First-principles data

We ran r2SCAN on hexagonal UIrAl [P6̄2m, #189] (remark: other calculations of this phase find no net moment) and found that its total magnetic moment is 2.12 μB per formula unit.
When triclinic Sr₃LaTa₃O₁₁(O₂) [P1, #1] is calculated with r2SCAN, the magnetic moment per formula unit is 0.00 μB.
When rhombohedral CuGeAsTe [R3m, #160] is calculated with HSE06+D3, the total magnetic moment per formula unit is 0.00 μB.
We ran PBE on NdS [Fm-3m] (remark: other calculations of this phase find no net moment) and found that its total spin moment is 3.65 μB per formula unit.
We ran r2SCAN on rhombohedral Gd₂Th₃C [R3̄m, #166] and found that its total spin moment is 0.00 μB per formula unit.
We ran r2SCAN+D4 on rhombohedral Sb₂S₃ [R3̄m, #166] and found that its net moment per formula unit is 0.00 μB.
When tetragonal TlGaSe₂ [I4/mcm, #140] is calculated with r2SCAN+rVV10, the net magnetic moment is 0.00 μB per formula unit.
We ran r2SCAN on orthorhombic ScMg₂Ni [Cmcm, #63] and found that its net magnetic moment is 0.00 μB/formula unit.
When monoclinic K₂SiS₄ [C2/m, #12] is calculated with r2SCAN, the magnetic moment per formula unit is 0.00 μB.
We ran r2SCAN on Y2Si2Sb [R-3m] and found that its magnetic moment is 0.00 μB per formula unit.
We ran BEEF-vdW on orthorhombic RuPt₄NiAl₄ [Amm2, #38] and found that its magnetic moment is 0.39 μB per formula unit.
When spherocobaltite (CoCO₃) is calculated with BEEF-vdW (remark: in its own antiferromagnetic order), the magnetic moment is 0.00 μB per formula unit.
When hexagonal CsMgCl₃ [P6₃/mmc, #194] is calculated with r2SCAN+rVV10, the total spin moment is 0.00 μB per formula unit.
We ran r2SCAN on monoclinic Ba₃Zn₂Al [C2/c, #15] and found that its net magnetic moment is 0.00 μB/formula unit.
When monoclinic LiPO₃ [Cc, #9] is calculated with r2SCAN, the total magnetic moment is 0.00 μB/formula unit.
When ZrCl [R-3m] is calculated with vdW-DF3-opt2, the net magnetic moment is 0.00 μB per formula unit.